According to r²SCAN+rVV10, B2TeSe2 in Cmcm has a magnetic moment per formula unit of 0.00 μB.
At the PBEsol level, PuRu2Si2 in I4/mmm (remark: other calculations of this phase find no net moment) shows a magnetic moment per formula unit of 5.07 μB.
According to PBEsol, tetragonal CaPdGe3 in I4mm has a magnetic moment per formula unit of 0.00 μB.
At the r²SCAN+rVV10 level, orthorhombic K3Au5In in Imma shows a magnetic moment per formula unit of 0.00 μB.
According to r2SCAN, epsilon-FeSi in P213 (remark: the magnetic order is undecided) has a magnetic moment per formula unit of 0.00 μB.
According to PBE, RhPS in P213 has a magnetic moment per formula unit of 0.00 μB.
At the r2SCAN level, hexagonal Zr3B4S in P-6m2 shows a magnetic moment per formula unit of 0.00 μB.
According to LDA, tetragonal FePt2Ga in P4/mmm (remark: other calculations of this phase find no net moment) has a magnetic moment per formula unit of 3.06 μB.
At the r2SCAN level, orthorhombic CeRh in Cmcm (remark: the magnetic order is undecided) shows a magnetic moment per formula unit of 0.00 μB.
According to PBEsol, orthorhombic titanium(III) oxide chloride in Pmmn has a magnetic moment per formula unit of 0.00 μB.
At the r²SCAN+rVV10 level, Rb2CeCu3Te5 in C2/m shows a magnetic moment per formula unit of 0.80 μB.
According to r2SCAN, hexagonal LaFe5 in P6/mmm has a magnetic moment per formula unit of 12.17 μB.
At the r2SCAN level, rhombohedral Cr3AsO7 in R3m (remark: another spin order may be lower) shows a magnetic moment per formula unit of 9.00 μB.
At the r²SCANh level, Sn4O7 in P42/m shows a magnetic moment per formula unit of 0.00 μB.
According to r2SCAN, PbTa2O6 in P-31m has a magnetic moment per formula unit of 0.00 μB.
According to revPBE, ε-cobalt monosilicide has a magnetic moment per formula unit of 0.00 μB.
At the r2SCAN level, hexagonal MnNiAs in P-62m shows a magnetic moment per formula unit of 0.00 μB.
According to r2SCAN, monoclinic OsBP5 in Pc has a magnetic moment per formula unit of 0.00 μB.
According to r2SCAN, tetragonal Mn4Pd3Pt in I4/mmm has a magnetic moment per formula unit of 0.00 μB.
According to r2SCAN, orthorhombic Tl2WSe4 in Pnma has a magnetic moment per formula unit of 0.00 μB.
According to r2SCAN, monoclinic La6Pt2N in P2_1/c has a magnetic moment per formula unit of 0.00 μB.
At the HSEsol level, Sc2Si4O11 in C2/c shows a magnetic moment per formula unit of 0.00 μB.
At the r2SCAN level, tetragonal vanadia in P4/nmm shows a magnetic moment per formula unit of 0.00 μB.
According to r²SCAN+rVV10, BaAl2O4 in P6322 has a magnetic moment per formula unit of 0.00 μB.
At the r2SCAN level, tetragonal Pt3Al5Si in P4/nmm shows a magnetic moment per formula unit of 0.00 μB.
According to r2SCAN, hexagonal CoNb4S8 in P6_3/mmc has a magnetic moment per formula unit of 0.00 μB.
According to r2SCAN, cubic Ca4Ir6O19 in I23 has a magnetic moment per formula unit of 0.00 μB.
According to mBEEF, cubic HfZr3Co4Pd4In4 in P-43m (remark: another spin order may be lower) has a magnetic moment per formula unit of 7.14 μB.
At the PBE level, BaHfS3 in Pnma shows a magnetic moment per formula unit of 0.00 μB.
At the PBE level, hexagonal Ta7Cr3B8 in P6/mmm shows a magnetic moment per formula unit of 0.00 μB.
At the r²SCAN+rVV10 level, orthorhombic BaMgSiSe4 in Ama2 shows a magnetic moment per formula unit of 0.00 μB.
According to r2SCAN, rhombohedral Na2TlIrF6 in R3 has a magnetic moment per formula unit of 0.00 μB.